First-principles data

crystal; space group; method; remark; result
P2O2F4; P2_1, #4; r2SCAN+D4; -; net magnetisation 0.00 μB per formula unit
CuIn3P2Te2; P-4m2, #115; r2SCANh; -; net magnetic moment 0.00 μB/formula unit
RbBaPt4; F-43m, #216; DFT-PBE; -; magnetic moment 0.00 μB/formula unit
Tl2PtF5; Immm, #71; DFT (r2SCAN); -; total spin moment per formula unit 0.00 μB
Fe2Ga2Se5; P-3m1, #164; r2SCAN+rVV10; not the ground state; magnetic moment per formula unit 8.00 μB
HgCd2Te2S; Imm2, #44; r2SCAN+rVV10; -; magnetic moment per formula unit 0.00 μB
Li12Mo5O17; P-1; DFT (r2SCAN); -; total spin moment 0.00 μB per formula unit
TiVAs; P-62m, #189; PBEsol+SOC; another spin order may be lower; net moment per formula unit 1.09 μB
Cu2CoSnS4; Fmm2; WC; -; total magnetic moment 0.00 μB per formula unit
CoMn3; P4/nmm, #129; DFT-PBEsol; doubtful; net moment 0.09 μB/formula unit
Ba3Ag4Au4; Immm, #71; DFT (r2SCAN); -; total magnetic moment 0.00 μB per formula unit
Na5VO5; C2/c; DFT (r2SCAN); -; magnetic moment per formula unit 0.00 μB
LiFe2SbO6; Cmc21; r2SCAN+U; -; net magnetic moment 0.00 μB/formula unit
Ba4Zr(PO4)4; R-3m, #166; DFT (r2SCAN); -; net magnetic moment 0.00 μB per formula unit
Co3Si; Pmmn; PBEsol+SOC; -; total magnetic moment per formula unit 3.02 μB
Ti4CN3; Cmmm; DFT (r2SCAN); -; total magnetic moment 0.00 μB/formula unit
Ti8CoPd3; P4/mmm; DFT (r2SCAN); other calculations of this phase find no net moment; net magnetic moment 0.66 μB per formula unit
MgMnTeSe; Pmm2, #25; SCAN+rVV10; another spin order may be lower; total magnetic moment 5.0 μB per formula unit
BiMnSnO5; C2/m; DFT (r2SCAN); another spin order may be lower; net magnetisation 2.0 μB per formula unit
CaO2; Pa-3, #205; hybrid DFT (HSE06); -; total spin moment per formula unit 0.00 μB
Ca2ZnN; Cmcm; r2SCAN+rVV10; -; net magnetisation 0.00 μB per formula unit
CoFeSe3; C2/m, #12; r2SCAN+rVV10; the magnetic order is undecided; magnetic moment 1.3 μB per formula unit
Be2C; P6_3mc, #186; r2SCANh; -; magnetic moment 0.00 μB per formula unit
Mn3Ni4Ga; I4/mmm; DFT (r2SCAN); -; total magnetic moment per formula unit 14.18 μB